First-principles data

Os4Ta3Li (space group I4/mmm, tetragonal), face: (0 0 1)
functional: DFT-r2SCAN
surface energy of the most stable (001) termination: 2.14 J/m^2
WF of the (001) termination with the lowest surface energy: 3.19 eV